First-principles data

r²SCAN+rVV10 gives C₁₅H₁₀N₄O₂ (P1̄) an electrons per atom (filled shells, C 2p) of 2.6, a band centre from the valence band top (filled shells, C 2p) of -5.09 eV, an electrons per atom (filled shells, H 1s) of 0.7, a band centre from the valence band top (filled shells, H 1s) of -6.07 eV, an electrons per atom (filled shells, O 2p) of 4.5 and a band centre from the valence band top (filled shells, O 2p) of -4.41 eV.
r²SCAN gives InIrO4 (P21/c) an electrons per atom (filled shells, In 5s) of 0.6, a band centre from the Fermi level (filled shells, In 5s) of -5.63 eV, an electrons per atom (filled shells, In 5p) of 0.6, a band centre from the Fermi level (filled shells, In 5p) of -4.46 eV, an electrons per atom (filled shells, Ir 5d) of 6.4 and a band centre from the Fermi level (filled shells, Ir 5d) of -4.17 eV.
r²SCAN predicts that ScAu₄In (C2/m) has an electrons per atom (filled shells, In 5p) of 2.4 and a band centre from the Fermi level (filled shells, In 5p) of -3.93 eV.
r²SCAN gives Ca3Fe2Cu2As4 (P2/c) an electrons per atom (filled shells, As 4p) of 4.6 and a band centre from the Fermi level (filled shells, As 4p) of -3.18 eV.
r²SCAN gives LaRhPdIn (P3̄m1) an electrons per atom (filled shells, Pd 4d) of 9.3, a band centre from the Fermi level (filled shells, Pd 4d) of -3.02 eV, an electrons per atom (filled shells, In 5s) of 1.2, a band centre from the Fermi level (filled shells, In 5s) of -6.01 eV, an electrons per atom (filled shells, In 5p) of 2.0 and a band centre from the Fermi level (filled shells, In 5p) of -2.71 eV.
r²SCAN gives CoRhZnSn (F4̄3m) an electrons per atom (filled shells, Sn 5s) of 1.4, a band centre from the Fermi level (filled shells, Sn 5s) of -8.75 eV, an electrons per atom (filled shells, Sn 5p) of 3.1 and a band centre from the Fermi level (filled shells, Sn 5p) of -4.25 eV.
r²SCAN gives FePt₆Sn (P4/mmm) an electrons per atom (filled shells, Sn 5p) of 2.5 and a band centre from the Fermi level (filled shells, Sn 5p) of -5.28 eV.
r²SCAN predicts that Zr₂IrGa₃ (Cm) has an electrons per atom (filled shells, Zr 4d) of 3.0, a band centre from the Fermi level (filled shells, Zr 4d) of -2.31 eV, an electrons per atom (filled shells, Ir 5d) of 8.0, a band centre from the Fermi level (filled shells, Ir 5d) of -3.02 eV, an electrons per atom (filled shells, Ga 4s) of 1.0 and a band centre from the Fermi level (filled shells, Ga 4s) of -7.27 eV.
r²SCAN predicts that PbPtF₆ (R3̄m) has an electrons per atom (filled shells, Pb 6s) of 1.9, a band centre from the valence band top (filled shells, Pb 6s) of -5.19 eV, an electrons per atom (filled shells, Pb 6p) of 0.6, a band centre from the valence band top (filled shells, Pb 6p) of -4.07 eV, an electrons per atom (filled shells, Pt 5d) of 7.4 and a band centre from the valence band top (filled shells, Pt 5d) of -3.29 eV.
r²SCAN gives Ba₃CaRuO₆ (R3̄c) an electrons per atom (filled shells, Ba 5p) of 5.8, a band centre from the valence band top (filled shells, Ba 5p) of -12.52 eV, an electrons per atom (filled shells, Ru 4d) of 5.9, a band centre from the valence band top (filled shells, Ru 4d) of -3.87 eV, an electrons per atom (filled shells, O 2p) of 5.1 and a band centre from the valence band top (filled shells, O 2p) of -3.40 eV.
r²SCAN gives CaV₂As₂ (I4/mmm) an electrons per atom (filled shells, V 3d) of 4.0, a band centre from the Fermi level (filled shells, V 3d) of -1.73 eV, an electrons per atom (filled shells, As 4s) of 1.7, a band centre from the Fermi level (filled shells, As 4s) of -11.44 eV, an electrons per atom (filled shells, As 4p) of 4.2 and a band centre from the Fermi level (filled shells, As 4p) of -3.50 eV.
r²SCAN+U predicts that YCr3(BO3)4 (R32) has an electrons per atom (filled shells, Y 4d) of 1.0, a band centre from the valence band top (filled shells, Y 4d) of -4.07 eV, an electrons per atom (filled shells, Cr 3d) of 4.0, a band centre from the valence band top (filled shells, Cr 3d) of -2.25 eV, an electrons per atom (filled shells, B 2p) of 1.0 and a band centre from the valence band top (filled shells, B 2p) of -5.60 eV.
r²SCAN+rVV10 gives C5H3CoN8NaO2 (C2/c) an electrons per atom (filled shells, Co 3d) of 7.3, a band centre from the valence band top (filled shells, Co 3d) of -2.05 eV, an electrons per atom (filled shells, C 2p) of 2.2, a band centre from the valence band top (filled shells, C 2p) of -6.20 eV, an electrons per atom (filled shells, O 2p) of 4.8 and a band centre from the valence band top (filled shells, O 2p) of -4.48 eV.
r²SCAN predicts that Ba₂PbB₆O₁₂ (R3̄) has an electrons per atom (filled shells, Ba 5p) of 5.9, a band centre from the valence band top (filled shells, Ba 5p) of -10.86 eV, an electrons per atom (filled shells, Pb 6s) of 1.9, a band centre from the valence band top (filled shells, Pb 6s) of -4.99 eV, an electrons per atom (filled shells, Pb 6p) of 0.8 and a band centre from the valence band top (filled shells, Pb 6p) of -3.43 eV.
r²SCAN predicts that CsTlW₂O₈ (P3̄m1) has an electrons per atom (filled shells, W 5d) of 3.2, a band centre from the valence band top (filled shells, W 5d) of -3.05 eV, an electrons per atom (filled shells, O 2p) of 4.8 and a band centre from the valence band top (filled shells, O 2p) of -1.59 eV.
r²SCAN gives ScHfS₃ (P6̄c2) an electrons per atom (filled shells, Sc 3d) of 1.8, an electrons per atom (filled shells, Hf 5d) of 2.8, an electrons per atom (filled shells, S 3p) of 4.7 and a band centre from the Fermi level (filled shells, S 3p) of -4.28 eV.
r²SCAN+rVV10 gives Rb₂GeOTeSe (C2/m) an electrons per atom (filled shells, Rb 4p) of 6.0, a band centre from the valence band top (filled shells, Rb 4p) of -10.67 eV, an electrons per atom (filled shells, Ge 4s) of 1.0, a band centre from the valence band top (filled shells, Ge 4s) of -8.41 eV, an electrons per atom (filled shells, Ge 4p) of 1.6 and a band centre from the valence band top (filled shells, Ge 4p) of -4.24 eV.
r²SCAN+rVV10 gives BaCaN (R3m) an electrons per atom (filled shells, Ba 5p) of 5.9, a band centre from the Fermi level (filled shells, Ba 5p) of -13.81 eV, an electrons per atom (filled shells, N 2p) of 4.8 and a band centre from the Fermi level (filled shells, N 2p) of -2.21 eV.
r²SCAN predicts that ZrRhGa (P6₃/mmc) has an electrons per atom (filled shells, Ga 4p) of 2.3 and a band centre from the Fermi level (filled shells, Ga 4p) of -2.95 eV.
r²SCAN predicts that potassium dodecafluoro-closo-dodecaborate (C2/c) has an electrons per atom (filled shells, K 3p) of 6.0, a band centre from the valence band top (filled shells, K 3p) of -12.07 eV, an electrons per atom (filled shells, B 2p) of 1.8, a band centre from the valence band top (filled shells, B 2p) of -4.77 eV, an electrons per atom (filled shells, F 2p) of 5.5 and a band centre from the valence band top (filled shells, F 2p) of -5.08 eV.
r²SCAN predicts that La2Ir4AgGe3 (P-4m2) has an electrons per atom (filled shells, La 5d) of 2.1, a band centre from the Fermi level (filled shells, La 5d) of -3.00 eV, an electrons per atom (filled shells, La 4f) of 0.2, a band centre from the Fermi level (filled shells, La 4f) of -2.02 eV, an electrons per atom (filled shells, Ir 5d) of 8.1 and a band centre from the Fermi level (filled shells, Ir 5d) of -2.81 eV.
r²SCAN gives Ag₁₂ZnAl₃ (P4/mmm) an electrons per atom (filled shells, Ag 4d) of 9.8, a band centre from the Fermi level (filled shells, Ag 4d) of -5.24 eV, an electrons per atom (filled shells, Zn 3d) of 10, a band centre from the Fermi level (filled shells, Zn 3d) of -7.73 eV, an electrons per atom (filled shells, Al 3p) of 2.6 and a band centre from the Fermi level (filled shells, Al 3p) of -3.49 eV.
r²SCAN gives SrMgRhZn (R3m) an electrons per atom (filled shells, Rh 4d) of 9.0, a band centre from the Fermi level (filled shells, Rh 4d) of -1.93 eV, an electrons per atom (filled shells, Zn 3d) of 10 and a band centre from the Fermi level (filled shells, Zn 3d) of -7.21 eV.
r²SCAN predicts that CaInAl (P6̄m2) has an electrons per atom (filled shells, In 5s) of 1.2, a band centre from the Fermi level (filled shells, In 5s) of -6.29 eV, an electrons per atom (filled shells, In 5p) of 2.6, a band centre from the Fermi level (filled shells, In 5p) of -2.65 eV, an electrons per atom (filled shells, Al 3p) of 2.5 and a band centre from the Fermi level (filled shells, Al 3p) of -2.60 eV.
r²SCAN gives β-lead tellurite an electrons per atom (filled shells, Te 5p) of 2.0, a band centre from the valence band top (filled shells, Te 5p) of -3.94 eV, an electrons per atom (filled shells, O 2p) of 5.0 and a band centre from the valence band top (filled shells, O 2p) of -2.40 eV.
r²SCAN predicts that AgMg₃S₄ (Pm3̄m) has an electrons per atom (filled shells, Ag 4d) of 9.6, a band centre from the Fermi level (filled shells, Ag 4d) of -4.32 eV, an electrons per atom (filled shells, S 3p) of 5.3 and a band centre from the Fermi level (filled shells, S 3p) of -3.00 eV.
r²SCAN gives Ca₂YZrAs₄ (P2/m) an electrons per atom (filled shells, Y 4d) of 2.0, an electrons per atom (filled shells, Zr 4d) of 2.7, an electrons per atom (filled shells, As 4s) of 1.7, a band centre from the Fermi level (filled shells, As 4s) of -9.77 eV, an electrons per atom (filled shells, As 4p) of 4.2 and a band centre from the Fermi level (filled shells, As 4p) of -1.63 eV.
r²SCAN+rVV10 predicts that SrHfTe3 (C2) has an electrons per atom (filled shells, Hf 5d) of 2.7, an electrons per atom (filled shells, Te 5s) of 1.8, a band centre from the valence band top (filled shells, Te 5s) of -10.54 eV, an electrons per atom (filled shells, Te 5p) of 4.8 and a band centre from the valence band top (filled shells, Te 5p) of -2.08 eV.
r²SCAN+rVV10 gives Sr₂SnGeTe₅ (Cmc2₁) an electrons per atom (filled shells, Te 5s) of 1.8, a band centre from the Fermi level (filled shells, Te 5s) of -11.05 eV, an electrons per atom (filled shells, Te 5p) of 4.7 and a band centre from the Fermi level (filled shells, Te 5p) of -2.47 eV.
r²SCAN predicts that RhSbO₄ (Imma) has an electrons per atom (filled shells, O 2p) of 4.9 and a band centre from the valence band top (filled shells, O 2p) of -4.04 eV.
r²SCAN+rVV10 predicts that Ba2LaNpS6 (P21/c) has an electrons per atom (filled shells, Ba 5p) of 6.0, a band centre from the valence band top (filled shells, Ba 5p) of -12.24 eV, an electrons per atom (filled shells, La 5d) of 1.8, an electrons per atom (filled shells, La 4f) of 0.2, a band centre from the valence band top (filled shells, La 4f) of -1.39 eV and an electrons per atom (filled shells, Np 6d) of 2.6.
r²SCAN predicts that BaCu₂GaGe (P4/nmm) has an electrons per atom (filled shells, Ga 4p) of 2.5, a band centre from the Fermi level (filled shells, Ga 4p) of -2.54 eV, an electrons per atom (filled shells, Ge 4s) of 1.7, a band centre from the Fermi level (filled shells, Ge 4s) of -8.28 eV, an electrons per atom (filled shells, Ge 4p) of 3.6 and a band centre from the Fermi level (filled shells, Ge 4p) of -2.35 eV.